First-principles data

* ferroelectric orthorhombic hafnium oxide (110)/copper germanium sulfide (010): r2SCAN+rVV10 work of separation 1.41 J m⁻², smallest cross-interface atomic separation 1.84 angstrom, interface dipole barrier -1.74 eV
* P4/nmm LaOF(100) on Imma SiB3(110): r2SCAN+rVV10 work of separation 1.63 J m⁻², smallest cross-interface atomic separation 1.39 angstrom, interface dipole barrier -2.00 eV
* lanthanum borate (011)/zinc fluoride (101): r2SCAN+rVV10 work of separation 0.707 J m⁻², smallest cross-interface atomic separation 2.08 angstrom, interface dipole barrier -1.24 eV
* magnesium antimonide (10-11)/RuAl2(001): r2SCAN+rVV10 work of separation 1.45 J m⁻², smallest cross-interface atomic separation 2.71 angstrom, interface dipole barrier -1.49 eV
* cadmium telluride (110)/hafnium silicate (101): r2SCAN+rVV10 work of separation 0.458 J m⁻², smallest cross-interface atomic separation 2.35 angstrom, interface dipole barrier 0.375 eV
* TaMoN(001)/iron platinum (001): r2SCAN+rVV10 work of separation 2.76 J m⁻², smallest cross-interface atomic separation 1.97 angstrom, contact potential difference Φ(TaMoN) − Φ(FePt) -1.81 eV
* lanthanum(001) on fluorite-type ceria(111): r2SCAN+rVV10 (remark: this method failed its lab check) work of separation 2.36 J m⁻², work of adhesion (limited to the metal's work of cohesion) 1.68 J m⁻², contact angle θ 0 °
* Fm-3m GdSb(100) on I4/mcm CuAl2(101): r2SCAN+rVV10 work of separation 1.27 J m⁻², smallest cross-interface atomic separation 2.61 angstrom, contact potential difference Φ(GdSb) − Φ(CuAl2) -0.58 eV
* potassium bromide (110)/Ga2AsP(100) [zincblende (110)]: r2SCAN+rVV10 work of separation 0.26 J m⁻², smallest cross-interface atomic separation 2.57 angstrom, interface dipole barrier -1.09 eV
* F-43m CdTe(110) on Pnna GeAsSe(001): r2SCAN+rVV10 work of separation 0.166 J m⁻², smallest cross-interface atomic separation 3.55 angstrom, interface dipole barrier -0.0343 eV
* niobium digermanide (0001)/silicon diselenide (010): r2SCAN+rVV10 (remark: this method failed a lab check: work of separation) work of separation 0.798 J m⁻²
* gold(111) on rock salt-type calcium oxide (110): r2SCAN+rVV10 (remark: this method failed a lab check: a work of adhesion's change between two substrates) work of separation 1.29 J m⁻², work of adhesion (limited to the metal's work of cohesion) 1.29 J m⁻², contact angle θ 86.7 °
* aluminum(111)/Ti5Al2C3(0001): r2SCAN+rVV10 work of separation 3.62 J m⁻², smallest cross-interface atomic separation 2.64 angstrom, contact potential difference Φ(Al) − Φ(Ti5Al2C3) -0.71 eV
* Pm-3m LaPb3(111) on P63mc InN(0001)A: r2SCAN+rVV10 (remark: this method failed a lab check: work of separation) work of separation 2.72 J m⁻²
* copper(111) on Sr-terminated cubic perovskite-type SrVO3(001): r2SCAN+rVV10 work of separation 1.05 J m⁻², work of adhesion (limited to the metal's work of cohesion) 1.05 J m⁻², contact angle θ 116 °
* trigonal silicon nitride (10-10)/Zr3GeO8(101): r2SCAN+rVV10 work of separation 2.57 J m⁻², smallest cross-interface atomic separation 1.58 angstrom, interface dipole barrier 0.730 eV